According to DFT (r2SCAN), Ca2Mg2As2O (I4/mmm) has an elastic shear modulus of 54.6 GPa, an elastic modulus of 130 GPa, a Poisson's ratio of 0.19, a ρ of 3.69 g/cc, a bulk modulus of 71.0 GPa and a universal anisotropy of 0.21.